DFT results

With PBE+D3(BJ), we obtain for a two-dimensional structure of monoclinic ZrSnN<sub>2</sub>Cl<sub>2</sub> (space group C2/m, #12) (number of layers: 2) a cleavage energy of 0.26 J/m2.

Calculations on tetragonal HfZrN<sub>2</sub> (hafnium zirconium nitride) (space group P4/mmm, #123) (keeping the HfZrC<sub>2</sub> lattice) with GGA-PBEsol yield a mean distance to the nearest neighbour of 2.319 Å and a mean distance from the N site to its 6 nearest neighbours of 2.319 Å.

With r2SCAN+rVV10, we obtain for elpasolite CLYC a bulk modulus of 26 GPa.

Calculations on cubic Cs<sub>2</sub>KYI<sub>6</sub> (cesium potassium yttrium iodide) (space group Fm-3m, #225) with r2SCAN+rVV10, harmonic yield a lowest phonon among the waves that double the cell (negative if imaginary) by r2SCAN of -25 cm⁻¹, a highest phonon at Γ without the LO shift by r2SCAN of 175 cm⁻¹, a highest phonon by r2SCAN with dispersion forces of 196 cm⁻¹, a frequency of the most imaginary phonon by r2SCAN with dispersion forces (negative, or 0 if there is none) of -25 cm⁻¹, a frequency of the lowest optical phonon at the zone's centre by r2SCAN with dispersion forces (negative if imaginary) of -25 cm⁻¹ and a frequency of the octahedra's tilt by r2SCAN with dispersion forces (negative if imaginary) of -25.4 cm⁻¹.

With r2SCAN+rVV10, we obtain for hexagonal AlBN<sub>2</sub> (space group P-6m2, #187) a volume of 12.2 Å³/atom.

Calculations on trigonal MnAs<sub>2</sub>O<sub>6</sub> (space group P-31m, #162) with r²SCAN yield a volume of 10.4 Å³/atom.

With r²SCAN, we obtain for tetragonal NiBe<sub>7</sub>B<sub>2</sub> (nickel beryllium boride) (space group I4/mmm, #139) a formation energy of -0.08 eV/atom.

With CHGNet 0.3.0 (machine-learned potential), we obtain for zinc-blende AlAs (space group F-43m) (-0.75% biaxial strain in the (110) plane) a lowest optical phonon at the zone centre (negative if imaginary) of 157.1 cm⁻¹.

Calculations on tetragonal Hg<sub>2</sub>ZnTe<sub>3</sub> (mercury zinc telluride) (space group I-4m2, #119) with DFT-LDA yield a volume of 31.3 Å³/atom.

With r2SCAN+rVV10, we obtain for monoclinic AgSn<sub>3</sub>SbTe<sub>5</sub> (space group Cm, #8) a volume of 30.2 Å³/atom.

Calculations on rhombohedral barium manganese carbonate (space group R-3, #148) with r²SCAN yield a formation energy of -2.08 eV/atom.

With r²SCAN, we obtain for cubic La<sub>3</sub>Zn intermetallic (space group Pm-3m, #221) a density of 6.60 g/cm³, a cohesive energy of 3.39 eV/atom and a states at Fermi level of 1.106 per eV per atom.

With r²SCAN, we obtain for rock-salt LaO (space group Fm-3m) a density of 7.54 g/cm³, an energy above competing phases of 13 meV/atom, a cohesive energy of 6.44 eV/atom and a states at Fermi level of 0.52 per eV per atom.

Calculations on the (010) surface of In3Al2P2As3 (space group Cm) (4.1 Å film) with r²SCAN yield a surface electron affinity of 3.55 eV.

With GGA-PBEsol, we obtain for cubic Mg<sub>8</sub>Sn<sub>3</sub>Si (magnesium tin silicide) (space group Pm-3m, #221) a density of 3.287 g/cm³, a mean distance to the nearest neighbour of 2.829 Å, a lattice constant a of 6.637 Å, a mean distance from Si to its 8 nearest neighbours of 2.806 Å and a mean distance from Sn to its 8 nearest neighbours of 2.897 Å.

With GGA-PBEsol, we obtain for trigonal InAuPdSn intermetallic (space group P3m1, #156) (remark: without LO-TO splitting) a highest zone-center phonon of 201 cm-1.